{"compound": "CaBi2O4", "space_group": "Fdd2", "method": "r²SCAN", "unit cell volume [Å³]": 926.2, "number of atoms in the cell": 56}
{"compound": "trigonal ScGaAl2O6", "space_group": "P-3m1, #164", "method": "r²SCAN", "unit cell volume [Å³]": 99.27, "number of formula units Z": 1}
{"compound": "orthorhombic ThRu2B2", "space_group": "Fddd, #70", "method": "r²SCAN", "unit cell volume (40 atoms) [Å³]": 594.8}
{"compound": "rhombohedral BeZnSeTe", "space_group": "R3m, #160", "method": "PET-OMat-S (machine-learned potential)", "unit cell volume (hexagonal axes, 12 atoms) [Å³]": 280.5}
{"compound": "hexagonal hafnium silicate", "space_group": "P6_3mc, #186", "method": "optPBE-vdW", "unit cell volume (12 atoms) [Å³]": 281.3, "volume per atom [Å³]": 23.44}
{"compound": "orthorhombic MgIrIn2", "space_group": "Cmcm, #63", "method": "r²SCAN", "unit cell volume [Å³]": 323.8, "number of atoms in the cell": 16, "volume per atom [Å³]": 20.24}
{"compound": "trigonal MgB2Br8", "space_group": "P-3m1, #164", "method": "PET-OMat-S+D3(BJ) (machine-learned potential)", "unit cell volume [Å³]": 331.4, "number of formula units Z": 1, "volume per atom [Å³]": 30.13}
{"compound": "orthorhombic Cs2P2S6", "space_group": "Immm, #71", "method": "HSEsol", "unit cell volume (20 atoms) [Å³]": 607.8}
{"compound": "orthorhombic BaSrHfNbO6", "space_group": "Pmmm, #47", "method": "vdW-DF2", "unit cell volume (Z = 1) [Å³]": 148.7}
{"compound": "cubic CsKSiH6", "space_group": "F-43m, #216", "method": "PET-OMat-S (machine-learned potential)", "unit cell volume (36 atoms) [Å³]": 573.9, "volume per atom [Å³]": 15.94}
{"compound": "rhombohedral Sc2InGaO6", "space_group": "R3, #146", "method": "GGA-PBEsol", "unit cell volume (hexagonal axes) [Å³]": 339.2, "number of atoms in the cell": 30}
{"compound": "monoclinic SrMoWS6", "space_group": "C2, #5", "method": "GGA-PBEsol", "unit cell volume [Å³]": 412.7, "number of formula units Z": 2}
{"compound": "VPt2Ni2", "space_group": "C2/m", "method": "vdW-DF3-opt1", "unit cell volume (Z = 2) [Å³]": 128.0, "volume per atom [Å³]": 12.80}
{"compound": "rhombohedral BaLaMn2O6", "space_group": "R-3, #148", "method": "r²SCAN", "unit cell volume (hexagonal axes) [Å³]": 752.4, "number of formula units Z": 6}
{"compound": "orthorhombic Sn2Si2CGe3", "space_group": "Cmm2, #35", "method": "LDA", "unit cell volume [Å³]": 664.1, "number of atoms in the cell": 32}
{"compound": "half-Heusler TaCoSn", "method": "r²SCAN", "unit cell volume [Å³]": 207.4, "number of atoms in the cell": 12}